{"compound": "Zr2CoRu", "space_group": "Fm-3m", "method": "DFT-r2SCAN", "E_hull [meV/atom]": 25, "E_coh [eV per atom]": 6.09, "total density of states (TDOS) at E_F [per eV per atom]": 0.41, "unrenormalised electronic heat capacity coefficient [mJ/(mol K²)]": 3.88, "density ρ [g/cm3]": 8.35}